Within hybrid DFT (HSE06), Ca1 S1 Se2 Sn2 (space group Amm2) is found to have a cell volume of 626.8 Å³, a number of atoms in the cell of 24 and a volume per atom of 26.12 Å³.
CsCl-type zinc telluride was studied in r2SCAN+rVV10, where its cell volume (Z = 1) equals 44.74 Å³ and its volume per atom equals 22.37 Å³.
Fe1 Pt8 (space group P-1) was studied in DFT (r2SCAN), where its cell volume equals 135.5 Å³ and its number of atoms in the cell equals 9.
Within DFT (r2SCAN), Al13 Fe9 Ge2 (space group P2/m) is found to have a cell volume (Z = 1) of 299.5 Å³.
LaRuOsSi2 (space group I-4m2) was studied in DFT (PBEsol), where its cell volume (Z = 2) equals 174.4 Å³ and its volume per atom equals 17.44 Å³.
Within rigid-ion Morse (force field), orthorhombic BTO (remark: doubtful) is found to have a cell volume (10 atoms) of 128.3 Å³.
Zr2Pd3AlCl2 (space group I-4m2) was studied in PBE+D3(BJ), where its cell volume equals 318.6 Å³ and its number of formula units Z equals 2.
Within r2SCAN+rVV10, HfNTe (space group Pmmn) is found to have a cell volume (Z = 2) of 140.4 Å³.
O6 Pb1 Sn1 Ti2 (space group R-3) was studied in SevenNet-l3i5 (machine-learned potential), where its cell volume (hexagonal axes, Z = 3) equals 473.5 Å³ and its volume per atom equals 15.78 Å³.
zincblende gallium antimonide was studied in DFT (PBEsol), where its cell volume equals 228.4 Å³ and its number of formula units Z equals 4.
Within DFT (r2SCAN), GdAgPb6 (space group Fm-3m) is found to have a cell volume of 911.0 Å³, a number of atoms in the cell of 32 and a volume per atom of 28.47 Å³.
K4SeSO6 (space group P3m1) was studied in SevenNet-0 (machine-learned potential), where its cell volume equals 234.8 Å³ and its number of formula units Z equals 1.
Within DFT (r2SCAN), FeNi3 (space group C2/m) is found to have a cell volume of 86.96 Å³ and a number of formula units Z of 2.
Within DFT (r2SCAN), RbC4O3N2H4Cl (space group P21/c) is found to have a cell volume of 777.0 Å³ and a number of atoms in the cell of 60.
FeSi2 (space group P4/mmm) was studied in DFT (PBE), where its cell volume (Z = 1) equals 37.56 Å³ and its volume per atom equals 12.52 Å³.
Within DFT (PBEsol), Pd3 Pt1 Si8 (space group Pm-3m) is found to have a cell volume (Z = 1) of 190.6 Å³ and a volume per atom of 15.88 Å³.
Within DFT (PBEsol), Al1 In5 P3 Sb3 (space group P3m1) is found to have a cell volume of 347.3 Å³ and a number of atoms in the cell of 12.
Cl6 Co1 Th1 (space group P21/c) was studied in r2SCAN+U+rVV10, where its cell volume (64 atoms) equals 1648 Å³.
Within DFT (r2SCAN), Si1 Sn2 (space group C2/c) is found to have a cell volume of 4375 Å³, a number of atoms in the cell of 144 and a volume per atom of 30.38 Å³.
Within r2SCAN+rVV10, C8H9NO5S (space group P-1) is found to have a cell volume (Z = 2) of 450.7 Å³.
Within r2SCAN+rVV10, Mo1 Sn2 Th1 (space group Pnma) is found to have a cell volume (Z = 4) of 391.4 Å³ and a volume per atom of 24.46 Å³.
MnP-type chromium phosphide was studied in DFT (PBEsol), where its cell volume (Z = 4) equals 93.81 Å³.
Br2 I1 Ti1 (space group Cmcm) was studied in rev-vdW-DF2, where its cell volume (Z = 4) equals 484.2 Å³.
Within DFT (PBEsol), pyrite-type zinc diselenide (space group Pa-3) is found to have a cell volume (Z = 4) of 243.3 Å³.
CaSb3O4I3 (space group Cm) was studied in optB86b-vdW, where its cell volume equals 482.0 Å³ and its number of atoms in the cell equals 22.
Within DFT (r2SCAN), C2 Hf4 N3 Nb1 (space group Cm) is found to have a cell volume of 235.6 Å³, a number of atoms in the cell of 20 and a volume per atom of 11.78 Å³.
Cu1 Pd1 Zn2 (space group Fm-3m) was studied in DFT (PBEsol), where its cell volume (16 atoms) equals 209.9 Å³.
Within SevenNet-l3i5 (machine-learned potential), C3 Nb1 Ta1 Ti1 (space group I4mm) is found to have a cell volume of 132.2 Å³ and a number of atoms in the cell of 12.
Tl2ThCl6 (space group Fm-3m) was studied in DFT (r2SCAN), where its cell volume (Z = 4) equals 1136 Å³.
Within BEEF-vdW, Ir5 Nb1 (space group P2/m) is found to have a cell volume (Z = 1) of 90.30 Å³.
Al2 O5 Si1 (space group Pnnm) was studied in SevenNet-0+D3(BJ) (machine-learned potential), where its cell volume equals 346.0 Å³ and its number of atoms in the cell equals 32.
Ba1 O6 Sc1 Sr1 Ta1 (space group Cm) was studied in MACE-MPA-0+D3(BJ) (machine-learned potential), where its cell volume (Z = 2) equals 274.6 Å³.